DFT results

## Fe5Ru4Si3 in #44
GGA-PBEsol results
unit cell volume: 285.1 Å³
number of formula units Z: 2

## LiGaSnSe4 in #40
PET-OMAD-S (machine-learned potential) results
unit cell volume (Z = 4): 709.6 Å³

## PtAl7W12O48 in #1
r2SCAN meta-GGA results
unit cell volume (Z = 1): 1056 Å³
volume per atom: 15.53 Å³

## ordered AgMg0.5Zn1.5 in #63
DFT-LDA results
unit cell volume (24 atoms): 356.1 Å³

## B2Al2NP3 in C2
r2SCAN meta-GGA results
unit cell volume: 213.5 Å³
number of atoms in the cell: 16

## Hf3Zr3O10Se2 in #14
r2SCAN+rVV10 results
unit cell volume: 909.4 Å³
number of atoms in the cell: 72

## In4AgAu7Bi2Sb2 in #8
PET-OMAD-S (machine-learned potential) results
unit cell volume: 693.3 Å³
number of atoms in the cell: 32

## Sr2Sn2As3Cl3 in #8
GGA-PBE results
unit cell volume (20 atoms): 585.5 Å³
volume per atom: 29.28 Å³